Simulation summary

| formula | symmetry | system | functional | remark | result |
|---|---|---|---|---|---|
| HfSiO<sub>4</sub> (hafnium orthosilicate) | - | Ar<sub>i</sub> diffusion, zircon-type, q=0 | HSE | this method missed its lab check | migration energy E<sub>m</sub> parallel to [0 0 1] 0.02 eV |
| amorphous Hf93Mg7 oxynitride with 23% N | - | - | r²SCAN with HSE06's shift | a learned potential made the glass | calculated E<sub>g</sub> (Tauc) 3.786 eV; refractive index at 633 nm 2.248 |
| monoclinic Al<sub>2</sub>GaSb<sub>3</sub> | Cc | missing Sb atom (VSb), on the 4a site, fractional coordinates 0.12, 0.08, 0.37 | r²SCAN+rVV10 with HSE06 band edges | further charges may be stable | luminescence band width at 300 K for capture of an electron by the defect with charge -2 0.30 eV |
| rhombohedral Ga<sub>4</sub>Rh<sub>2</sub>RuSr | R-3m | - | r²SCAN | - | interband contribution to ε<sub>2</sub> at 3 eV 11; interband contribution to ε<sub>2</sub> at 5 eV 5.5 |
| X2-lutetium orthosilicate | C2/c | holes | HSE06 with spin–orbit coupling | - | thermoelectric power (TEP) at 900 K with doping of 1e+19 per cubic centimetre 573 μV/K; thermoelectric power (TEP) at 900 K with doping of 1e+20 per cubic centimetre 373 μV/K; thermoelectric power (TEP) at 900 K with doping of 1e+21 per cubic centimetre 166 μV/K |
| monoclinic ReRb<sub>2</sub>O<sub>2</sub>F<sub>4</sub> | C2/m | - | r²SCAN | - | energy above the hull (EAH) 35 meV atom⁻¹; cohesive energy E<sub>c</sub> 4.54 eV/atom; mass per unit volume 5.19 g/cc; formation energy with SOC -2.511 eV/atom |
| tetragonal ZnAuYLa | P4mm | - | r²SCAN | - | d ln μ/d ln V of the magnetic moment μ 2.11; bulk modulus B 67.6 GPa |
| orthorhombic AlIn<sub>3</sub>Sb<sub>3</sub>As | Pmm2 | - | HSE | without LO-TO splitting | ω<sub>max</sub>(Γ) 318 cm⁻¹ |
| Ni3VTe4 | P-43m | - | r²SCAN with spin–orbit coupling | - | Ni orbital moment for magnetization along the a axis 0.028 μ_B; V orbital moment for magnetization along the a axis -0.038 μ_B |
| orthorhombic Mn<sub>2</sub>WB | Cmcm | - | r²SCAN | - | rigidity modulus 167 GPa; Young's modulus E 410 GPa; Poisson ratio 0.23; mass per unit volume 11.7 g/cc; bulk modulus B 252 GPa; A<sub>U</sub> 0.46 |
| triclinic C<sub>8</sub>H<sub>24</sub>F<sub>6</sub>N<sub>7</sub>NiP | P-1 | - | r²SCAN+rVV10 | - | rigidity modulus 10.1 GPa; Young's modulus E 25.4 GPa; Poisson ratio 0.25; mass per unit volume 1.84 g/cc; bulk modulus B 16.4 GPa; A<sub>U</sub> 1.0 |
| MgMoN2 | P63/mmc | - | phonons at Γ and the response to a field (r²SCAN) | - | AMSET input static dielectric constant ε<sub>0</sub> 15.2; effective polar optical phonon energy 70 meV |